SrLaAgS3 (C2/m) was studied in r2SCAN+rVV10, where its elastic tensor component C44 equals 37.8 GPa, its elastic tensor component C55 equals 26.5 GPa, its elastic tensor component C66 equals 22.5 GPa, its elastic tensor component C15 equals -0.9 GPa, its elastic tensor component C25 equals -3.3 GPa and its elastic tensor component C35 equals -4.4 GPa.
La2Pd2Cu (Immm) was studied in DFT-r2SCAN, where its L* equals 75, its CIELAB a* equals 6, its yellowness (b*) equals 4 and its C* value in CIELAB color space equals 7.